[HSE06 + spin-orbit coupling] ZnBe2Te3 (Cc), holes: max. power factor/τ (T = 300 K) = 5.5 ×10¹⁰ W/(m K² s), max. power factor/τ (T = 600 K) = 16 ×10¹⁰ W/(m K² s), max. power factor/τ (T = 900 K) = 31 ×10¹⁰ W/(m K² s)
[HSE06 + spin-orbit coupling] ScGaF6 (Fm-3m, cubic), electrons as charge carriers: max. power factor/τ (T = 300 K) = 11 ×10¹⁰ W/(m K² s)
[HSE06 + spin-orbit coupling] BaAgAuGeSe4 (C2, monoclinic), electrons as charge carriers: max. power factor/τ (T = 300 K) = 8.0 ×10¹⁰ W/(m K² s), max. power factor/τ (T = 600 K) = 19 ×10¹⁰ W/(m K² s), max. power factor/τ (T = 900 K) = 28 ×10¹⁰ W/(m K² s)
[HSE06 + spin-orbit coupling] Rb2(H3PO4)(SeO4) (Pc, monoclinic), free holes (remark: The holes are so heavy that they may hop rather than move in bands, which the calculation assumes): max. power factor/τ (T = 300 K) = 4.9 ×10¹⁰ W/(m K² s), max. power factor/τ (T = 600 K) = 4.4 ×10¹⁰ W/(m K² s), max. power factor/τ (T = 900 K) = 3.7 ×10¹⁰ W/(m K² s)
[r2SCAN + spin-orbit coupling] Be4TeO7 (F-43m, cubic), free holes: max. power factor/τ (T = 300 K) = 27 ×10¹⁰ W/(m K² s), max. power factor/τ (T = 600 K) = 43 ×10¹⁰ W/(m K² s), max. power factor/τ (T = 900 K) = 47 ×10¹⁰ W/(m K² s)
[HSE06 + spin-orbit coupling] TcP3 (Pnma), electrons: max. power factor/τ (T = 300 K) = 9.2 ×10¹⁰ W/(m K² s), max. power factor/τ (T = 600 K) = 33 ×10¹⁰ W/(m K² s), max. power factor/τ (T = 900 K) = 61 ×10¹⁰ W/(m K² s)
[HSE06 + spin-orbit coupling] Sr2PtTiO6 (I4/m, tetragonal), electrons as charge carriers: max. power factor/τ (Seebeck magnitude ≥ 100 μV/K, T = 300 K) = 15 ×10¹⁰ W/(m K² s)
[r2SCAN + spin-orbit coupling] KNaSO4 (P-3m1, trigonal), electrons as charge carriers: max. power factor/τ (T = 300 K) = 3.1 ×10¹⁰ W/(m K² s), max. power factor/τ (T = 600 K) = 8.5 ×10¹⁰ W/(m K² s), max. power factor/τ (T = 900 K) = 15 ×10¹⁰ W/(m K² s)